LiGaO2 [Cm] by r²SCAN (remark: or more) => effective hole mass m_h* along the direction of largest mass 50 mₑ